Computed values

1. EuMoO4F in P21/c, at 300 K: r2SCAN meta-GGA single-grain lattice thermal conductivity κl (a axis, 100 nm grain) 1.8 W/m·K, b-axis κph within one 100 nm crystallite 1.4 W/m·K, c-axis lattice thermal conductivity of a single 100 nm grain 2.1 W/m·K
2. PdSeO3 (palladium(II) selenite) in No. 11, T = 300 K: r2SCAN+rVV10 single-grain lattice thermal conductivity κl (a axis, 100 nm grain) 7.5 W/m·K, b-axis κph within one 100 nm crystallite 7.5 W/m·K, c-axis lattice thermal conductivity of a single 100 nm grain 2.2 W/m·K
3. 2H-silver cobaltite in No. 194, T = 300 K: r2SCAN+U single-grain lattice thermal conductivity κl (a axis, 100 nm grain) 53 W/m·K, b-axis κph within one 100 nm crystallite 53 W/m·K, c-axis lattice thermal conductivity of a single 100 nm grain 20 W/m·K
4. GdO6SbSr2 in No. 14, T = 300 K: r2SCAN meta-GGA single-grain lattice thermal conductivity κl (a axis, 100 nm grain) 2.3 W/m·K, b-axis κph within one 100 nm crystallite 2.3 W/m·K, c-axis lattice thermal conductivity of a single 100 nm grain 2.2 W/m·K
5. CoMn2S8Ti2 in No. 12, T = 600 K: r2SCAN meta-GGA (remark: metallic, and in good metals electrons carry most of the heat; the lattice part leaves out scattering by electrons, so may be too high) single-grain lattice thermal conductivity κl (a axis, 100 nm grain) 0.87 W/m·K, b-axis κph within one 100 nm crystallite 1.9 W/m·K, c-axis lattice thermal conductivity of a single 100 nm grain 1.1 W/m·K
6. Ce3AgSiS7 in P63, at 300 K: r2SCAN meta-GGA single-grain lattice thermal conductivity κl (a axis, 100 nm grain) 0.98 W/m·K, b-axis κph within one 100 nm crystallite 0.98 W/m·K, c-axis lattice thermal conductivity of a single 100 nm grain 2.2 W/m·K
7. GaInIrO6 in No. 163, T = 600 K: r2SCAN meta-GGA single-grain lattice thermal conductivity κl (a axis, 100 nm grain) 3.6 W/m·K, b-axis κph within one 100 nm crystallite 3.6 W/m·K, c-axis lattice thermal conductivity of a single 100 nm grain 3.1 W/m·K
8. Al2SiTe in No. 122, T = 300 K: r2SCAN+rVV10 single-grain lattice thermal conductivity κl (a axis, 100 nm grain) 6.4 W/m·K, b-axis κph within one 100 nm crystallite 6.4 W/m·K, c-axis lattice thermal conductivity of a single 100 nm grain 5.3 W/m·K